Sr12Ag6Al (Im-3)
functional: r²SCAN
absorption of a small sphere in water (400 to 700 nm): 39 μm²/μm³
absorption of a small sphere in water (700 to 1350 nm): 8.2 μm²/μm³

Ca2PtAs2 (C2/m)
functional: r²SCAN
absorption of a small sphere in water (400 to 700 nm): 14 μm²/μm³
absorption of a small sphere in water (700 to 1350 nm): 5.7 μm²/μm³

Cu3Ag (C2/c)
functional: r²SCAN
absorption of a small sphere in water (400 to 700 nm): 31 μm²/μm³
absorption of a small sphere in water (700 to 1350 nm): 0.82 μm²/μm³

BaLaZn10 (Pmmm)
functional: r²SCAN
absorption of a small sphere in water (400 to 700 nm): 13 μm²/μm³
absorption of a small sphere in water (700 to 1350 nm): 4.3 μm²/μm³

LaPtZn (P-62m)
functional: r²SCAN
absorption of a small sphere in water (400 to 700 nm): 22 μm²/μm³
absorption of a small sphere in water (700 to 1350 nm): 5.9 μm²/μm³

Ti6MnSe2 (P-62m)
functional: r²SCAN
absorption of a small sphere in water (400 to 700 nm): 13 μm²/μm³
absorption of a small sphere in water (700 to 1350 nm): 3.9 μm²/μm³

Y5Au2Si2 (Cmce)
functional: r²SCAN
absorption of a small sphere in water (400 to 700 nm): 21 μm²/μm³
absorption of a small sphere in water (700 to 1350 nm): 7.1 μm²/μm³

Sc3Au2Zn7 (R-3m)
functional: r²SCAN
absorption of a small sphere in water (400 to 700 nm): 23 μm²/μm³
absorption of a small sphere in water (700 to 1350 nm): 5.0 μm²/μm³